First-principles data

[r2SCAN] Ca2Sn (Pnma): density = 3.45 g/cm3, energy above the lowest-energy combination of other phases = -64 meV atom⁻¹, cohesion energy = 3.24 eV atom⁻¹; vs experiment: density 3.47 g/cm³ (single crystal, 273 K)
[derived from perturbation theory for the dielectric response (r2SCAN)] Pb2SnTeSe2 (P-3m1): largest principal refractive index = 4.97, mean Born effective charge Z* of lead = 5.44 e
[revPBE+D3(BJ)] BiSbSe2Te, 2D sheet, 2L, θ = 180°, Se atop Se: adhesion energy between the two layers = 0.312 J/m2
[MACE-MPA-0 (machine-learned potential)] InB2N2P (I-4m2) (remark: doubtful: it relaxed to a cell whose proportions differ from the given one's by over 8%): elastic stiffness coefficient c44 = 74.74 GPa, Hill-averaged Poisson ratio = 0.341, empirical Vickers hardness estimate = 8.795 GPa, isotropic aggregate VP = 6.875 km s⁻¹, transverse wave speed cT in a polycrystalline solid = 3.381 km s⁻¹, Debye temperature from elastic wave velocities = 514.3 K
[LDA] BeZnS2 (P3m1), -1% strain applied along the [0001] axis: electron effective mass = 0.45 m₀
[HSE06 with spin-orbit coupling] Ag2PbSiS4 (Ama2): HSE06 band gap including spin-orbit coupling = 1.79 eV, HSE06 spin splitting at the valence band maximum = 8 meV, Rashba parameter at the valence band maximum (HSE06) = 0.20 eV Å, fraction of the valence-band-edge spin texture along a single axis (HSE06) = 100 %, overall proportion of VBM spin polarization along one axis from HSE06 = 100 %, HSE06 spin splitting at the conduction band minimum = 42 meV; vs experiment: Ag2PbSiS4 (orthorhombic): band gap 1.87 eV
[r2SCAN+rVV10] Th3SnSe7 (Pm): V/N = 28.3 Å3/atom
[LDA] TiReS3Se (P3m1), -3% biaxial strain in the (0001) plane, other dimensions held: highest spin magnetic moment among all atomic sites = 0.002 μB
[r2SCAN] Li2Cd2Zn (R-3m): density = 5.90 g/cm3, energy above the lowest-energy combination of other phases = 25 meV atom⁻¹, cohesion energy = 1.56 eV atom⁻¹, density of states at the Fermi level = 0.27 per eV per atom
[r2SCAN+rVV10] W2O3Br4 (C2/m): E_f = -1.36 eV atom⁻¹
[r2SCAN] Bi2CdSnO6 (Pc): E_f = -1.44 eV atom⁻¹
[r2SCAN] InSe–20% GaSe solid solution with 10^15 cm⁻³ Zn doping, grown at 325 °C (anion share 0.6): log10 hole carrier concentration (cm-3) = 15.00, thermal ionisation energy of the acceptor = 0.100 eV, supersaturation Δμ = -0.152 eV
[r2SCAN+rVV10] NaSc4Se5 (R-3m): V/N = 21.1 Å3/atom
[PET-OMAD-S (machine-learned potential)] full-Heusler YPd2Pb: G_Hill = 25.73 GPa, Hill-averaged Young's modulus = 71.26 GPa, elastic stiffness coefficient c11 = 121.7 GPa, elastic stiffness coefficient c12 = 94.00 GPa, elastic stiffness coefficient c44 = 38.95 GPa, Hill-averaged Poisson ratio = 0.385
[PET-OMAD-S (machine-learned potential)] SnHgS2 (P-4m2): frequency of the lowest Γ-point optical mode (negative values denote imaginary frequencies) = -31.08 cm⁻¹
[LDA] LaCl3 (Fm-3m): V/N = 21.0 Å3/atom
[r2SCAN] AgMoO2(AsO4) (Pnma): V/N = 13.9 Å3/atom
[r2SCAN+rVV10] HfSeS (P3m1): E_f = -1.68 eV atom⁻¹
[r2SCAN+rVV10] HfGe2Si3N8 (C2), neutral Si vacancy defect (v_Si) (site 1 of 2), supercell of 28 atoms: calculated largest eigenvalue gap in the neighborhood of the Fermi level = 1.345 eV, calculated occupied-unoccupied gap = 0.994 eV
[r2SCAN] Ba2Sr2As2O (I4/mmm): V/N = 29.7 Å3/atom
[r2SCAN] Y2ZnN2S (R-3m): energy above the lowest-energy combination of other phases = 26 meV atom⁻¹
[PBE] TiTaC (Cmmm): calculated band-gap energy = 0.00 eV
[HSE06] RbSn2IF4 (C2/m): calculated band-gap energy = 3.29 eV
[PBEsol+DMFT at 600 K with a fixed double counting] Mn2NiAl (Pmma), double counting: fixed, kelvin: 600: magnetic-ion PDOS normalized to the total DOS at the poorer DMFT gap edge (0 when the gap is absent or determined by a wide band) = 0.0 %